Computed values

r2SCAN gives Fe$_5$Al$_4$ intermetallic (I4/mmm) a net moment of 1.4 μB/atom.
r2SCAN predicts that WBe$_{22}$ intermetallic (Fd$\bar{3}$m) has a plasma frequency of 3.82 eV, a rms Fermi velocity of 5.61 ×10⁵ m/s and a resistivity times mean free path of 19.8 ×10⁻¹⁶ Ω m².
r2SCAN+rVV10 predicts that the cesium tin niobium chloride Cs$_2$SnNb$_6$Cl$_{18}$ (R$\bar{3}$) has a field gradient Vzz (Cs) of 2.83 ×10²¹ V/m², a field gradient's asymmetry (Cs) of 0.00, a quadrupole coupling size (Cs) of 0.234 MHz, a highest NQR line (Cs) of 0.050 MHz, a field gradient Vzz (Sn) of -0.63 ×10²¹ V/m² and a field gradient's asymmetry (Sn) of 0.00.
r2SCAN gives La$_4$Ni$_2$Pd$_5$ intermetallic (P2/m) a mean interband ε2 from 800 to 2500 nm of 28.
r2SCAN+rVV10 gives CuInTeS (I2$_1$2$_1$2$_1$) an electron mass (along a) of 0.067 m_e, an electron mass (along b) of 0.070 m_e and an electron mass (along c) of 0.075 m_e.
r2SCAN gives Pd$_6$CuIn$_5$ intermetallic (Immm) a wavelength (dip in reflectance) of 500 nm and a reflectance (dip in reflectance) of 36 %.
r2SCAN predicts that ScNb6Sn6 (P6/mmm) has a plasma frequency of 2.33 eV, a rms Fermi velocity of 4.67 ×10⁵ m/s, a resistivity times mean free path of 44.9 ×10⁻¹⁶ Ω m², a lowest plasma frequency of 2.21 eV, a highest plasma frequency of 2.56 eV and a resistivity times mean free path along best axis of 34.8 ×10⁻¹⁶ Ω m².
LDA predicts that the (110) surface plane of ordered Sn$_{0.25}$Ge$_{0.75}$ (I$\bar{4}$2d) (d$_{slab}$ = 10.4 Å, hydrogen termination) has a surface electron affinity of 4.0 eV.
r2SCAN+rVV10 gives the manganese selenide Mn$_2$Se$_3$ (R$\bar{3}$m) a wavelength (dip in reflectance) of 400 nm and a reflectance (dip in reflectance) of 26 %.
r2SCAN gives YHf3 (P63/mmc) a states at the Fermi level per eV per atom of its element (Y 4d) of 0.41 and a states at the Fermi level per eV per atom of its element (Hf 5d) of 0.74.
r2SCAN gives SrAg$_2$GeF$_8$ (P2/m) a volume of 15 Å³/atom.
r2SCAN+rVV10 gives CsMnSe2 (Immm) a mean electron mass of 2.60 m_e.